Simulation summary

compound & symmetry & system & functional & ratio of the lowest phonon gap's upper edge to its lower (1 if there is no gap) by HSE06 & zero-point energy by HSE06 [meV per atom] & vibrational entropy at 298 K by HSE06 [J/(mol K)] & harmonic heat capacity at 298 K by HSE06 [J/(mol K)] & mean frequency of Cu's vibrations by HSE06 [cm⁻¹] & mean force constant of Cu by HSE06 [N/m] \\
\hline
sulvanite Cu3VS4 & P-43m & element: Cu & harmonic phonons in HSE06 (as a correction to r²SCAN's) & 1.27 & 43.3 & 226.4 & 176.0 & 134 & 85 \\